Simulation summary

When HfZr2MoO8 (Pmm2, orthorhombic) is calculated with PBEsol, the unit cell volume is 127.2 Å³ and the number of formula units Z is 1. We ran B3LYP on PdPb2 (I4/mcm, tetragonal) and found that its volume of the unit cell (12 atoms) is 303.2 Å³ and its volume per atom is 25.27 Å³. When La3YO6 (Cm, monoclinic) is calculated with r2SCAN, the volume of the unit cell (Z = 2) is 314.4 Å³ and the volume per atom is 15.72 Å³. We ran r2SCAN on LiAgI2 (P3m1, trigonal) and found that its cell volume V is 137.4 Å³ and its number of formula units Z is 1. When TlCaI3 (Pnma, orthorhombic) is calculated with r2SCAN+rVV10, the volume of the unit cell is 774.6 Å³ and the number of formula units Z is 4. We ran r2SCAN on Na3Al(SO4)3 (R-3, rhombohedral) and found that its unit cell volume (hexagonal axes, Z = 6) is 1362 Å³. When CuAlO2 (Fd-3m, cubic) is calculated with r2SCAN, the volume of the unit cell is 580.5 Å³ and the number of atoms in the cell is 64. We ran LDA on wurtzite GaN and found that its conventional cell volume (Z = 2) is 44.69 Å³. When CsGdHgSe3 (Cmcm) is calculated with PBE, the volume of the conventional unit cell is 799.7 Å³ and the number of formula units Z is 4. When BiTaO4 (Pnna, orthorhombic) is calculated with rev-vdW-DF2, the cell volume V (Z = 4) is 335.5 Å³. We ran r2SCAN+rVV10 on CaSn2Br6 (P-31m, trigonal) and found that its conventional cell volume (9 atoms) is 301.8 Å³ and its volume per atom is 33.53 Å³. We ran r2SCAN+rVV10 on C5H11N3S (P2_1/c, monoclinic) and found that its unit cell volume is 686.4 Å³ and its number of formula units Z is 4. When Ta8Nb2Pd (C2/m) is calculated with PBEsol, the volume of the conventional unit cell (Z = 2) is 380.3 Å³. When ZnO (F-43m) is calculated with r2SCAN, the unit-cell volume (Z = 4) is 94.40 Å³ and the volume per atom is 11.80 Å³. When Ag2TaNbO6 (R-3) is calculated with r2SCAN+rVV10, the volume of the conventional unit cell (hexagonal axes) is 360.1 Å³, the number of atoms in the cell is 30 and the volume per atom is 12.00 Å³. When Y2CuGa (P4/mmm, tetragonal) is calculated with r2SCAN, the cell volume is 87.51 Å³, the number of atoms in the cell is 4 and the volume per atom is 21.88 Å³. When As2Te5 (Fdd2, orthorhombic) is calculated with HSE06 (remark: doubtful: it relaxed to a cell whose proportions differ from the given one's by over 8%), the cell volume V is 2529 Å³ and the number of formula units Z is 8. We ran PET-OMAD-S (machine-learned potential) on Tl2Se5 (I4/m, tetragonal) and found that its unit cell volume is 389.0 Å³ and its number of atoms in the cell is 14. We ran N12 on Mg2HgSSe2 (P3m1) and found that its cell volume V is 153.6 Å³, its number of formula units Z is 1 and its volume per atom is 25.60 Å³. When Li4NH (I4_1/a, tetragonal) is calculated with CHGNet 0.3.0 (machine-learned potential), the unit-cell volume is 233.6 Å³ and the number of formula units Z is 4. When NaBa2O (Cmme, orthorhombic) is calculated with HSE06, the cell volume V is 724.0 Å³ and the number of formula units Z is 4. We ran vdW-DF-cx on MgSnTe2 (P4/mmm, tetragonal) and found that its volume of the unit cell is 116.2 Å³ and its number of atoms in the cell is 4. When Al4Br7 (R-3m, rhombohedral) is calculated with PET-MAD-S 1.6 (machine-learned potential), the unit cell volume (hexagonal axes) is 2141 Å³, the number of atoms in the cell is 66 and the volume per atom is 32.44 Å³. When TaNbSnO6 (Cm, monoclinic) is calculated with BLYP, the conventional cell volume (Z = 2) is 278.5 Å³ and the volume per atom is 15.47 Å³. When Fe3RuNi8 (C2/m, monoclinic) is calculated with MACE-MPA-0 (machine-learned potential), the unit cell volume (Z = 2) is 275.7 Å³. When Na2HfF6 (Immm) is calculated with r2SCAN, the cell volume (Z = 2) is 221.4 Å³. We ran PBE on cubic BaF2 (remark: doubtful) and found that its unit cell volume (Z = 4) is 248.0 Å³. When ZrTaGe2Si2 (C2) is calculated with PBE, the volume of the conventional unit cell (Z = 2) is 197.6 Å³ and the volume per atom is 16.46 Å³. When Y10NiAl3 (P6_3/mmc, hexagonal) is calculated with r2SCAN, the unit cell volume (Z = 2) is 770.3 Å³. We ran PET-OMat-S (machine-learned potential) on TaMoAsP (Imm2, orthorhombic) and found that its volume of the unit cell is 129.1 Å³ and its number of formula units Z is 2. We ran r2SCAN+rVV10 on ZrI4 (P2/c, monoclinic) and found that its unit cell volume (30 atoms) is 1231 Å³ and its volume per atom is 41.04 Å³. We ran r2SCAN on NdCo2Ge2 (I4/mmm) and found that its volume of the unit cell (Z = 2) is 166.5 Å³ and its volume per atom is 16.65 Å³.